First-principles data

Calculations on Al₂C [P3̄m1, No. 164] with r2SCAN+rVV10 yield a cell volume V of 36.50 Å³ and a number of formula units Z of 1.

With DFT-PBEsol, we obtain for BeHg4Se3Te2 [Imm2] a cell volume V (20 atoms) of 568.2 Å³.

Calculations on CsBa2O6At [R-3] with DFT-r2SCAN yield a cell volume V (hexagonal axes) of 593.6 Å³ and a number of formula units Z of 3.

Calculations on NaGaAs [C2/m, No. 12] with DFT-PBEsol yield a cell volume V of 260.0 Å³ and a number of formula units Z of 4.

Calculations on La3SbAs2 [Immm] with DFT-HSE06 yield a cell volume V (Z = 2) of 375.5 Å³.

With DFT-r2SCAN, we obtain for ytterbium thioaluminate (YbAl₂S₄) [Cccm, No. 66] a cell volume V (Z = 4) of 605.1 Å³.

With DFT (LDA), we obtain for BaAuAlGe2 [I4mm] a cell volume V (Z = 2) of 215.4 Å³.

With PET-MAD-S 1.6 (machine-learned potential), we obtain for cubic perovskite rubidium zinc fluoride a cell volume V of 69.11 Å³ and a number of formula units Z of 1.

With DFT-r2SCAN, we obtain for ThZrO4 [R-3m] a cell volume V (hexagonal axes, Z = 3) of 230.8 Å³.

With DFT-r2SCAN, we obtain for Ta4ON [I-4m2] a cell volume V (12 atoms) of 158.2 Å³.

Calculations on RhBi₂ [C2/m, No. 12] with r2SCAN+rVV10 yield a cell volume V of 327.8 Å³ and a number of atoms in the cell of 12.

Calculations on ReSn4 [I4/mmm] with DFT-HSE06 yield a cell volume V (10 atoms) of 246.6 Å³.